Computed values

Calculations on PtFeHf2Sb2 (space group I-42d) with PBEsol yield a formation energy of -0.77 eV/atom.
Calculations on LuSeO3Cl (space group Pnma) with r2SCAN yield a dimensionless Fröhlich hole–phonon coupling constant of 6.72 and an average LO phonon energy of 43 meV.
Calculations on MnSn2Te4 (space group C2/m) (at 300 K) with r2SCAN+rVV10 yield a wavenumber below which vibrational modes carry 50% of the heat current of 28 cm-1 and a wavenumber below which vibrational modes carry 90% of the heat current of 69 cm-1.
With r2SCAN, we obtain for GeSi3 (space group P-3m1) a softest optical mode frequency at q = 0 (negative if unstable) of 69.59 cm-1.
Calculations on Ca2AlVO5 (space group Cm) with r2SCAN+U yield a volume per atom of 12.0 Å^3/atom.
Calculations on Sn4PtPd3Ca2 (space group P-4m2) with r2SCAN yield a calculated SOC-corrected band gap of 0.00 eV.
With r2SCAN with HSE06 band edges, we obtain for N(O) in BaTe2O6 (space group Cmcm) (site 4c at 0 0.95 0.25) a number of unpaired electrons in the +3 charge state of 0.00, a number of unpaired electrons in the +1 charge state of 0.00, a number of unpaired electrons in the 0 charge state of 1 and a number of unpaired electrons in the -1 charge state of 0.00.
With HSE06 + spin-orbit coupling, we obtain for holes in the valence band of CdHgSeS (space group R3m) a S (600 K, doping 1e+18 cm⁻³) of 540 μV/K, a S (600 K, doping 1e+19 cm⁻³) of 354 μV/K, a S (600 K, doping 1e+20 cm⁻³) of 188 μV/K and a S (600 K, doping 1e+21 cm⁻³) of 77 μV/K.
With DD-r2SCANH, we obtain for P(As)^{0} (site 4 of 5) in Ga5In2P2As5 (space group Imm2) (28-atom cell) a calculated maximum bandgap in the neighbourhood of the Fermi energy of 1.259 eV and a calculated E_gap (HOMO-LUMO) of 1.259 eV.
With r2SCAN, we obtain for a random alloy of RhIn0.733Ga0.267 (space group Pm-3m) an alloy mixing energy E_mix of 26.8 meV/atom, a symmetric Margules parameter W of 0.274 eV per shared site, a theoretical density of 10.87 g/cm³ and a volume in excess of the Vegard's law prediction of 0.7 %.
With r2SCAN, we obtain for CoNiAl2 (space group P21/m) a formation energy of -0.30 eV/atom.
Calculations on ThTl4Se4 (space group C2/m) with r2SCAN+rVV10 yield a calculated band gap of 1.55 eV.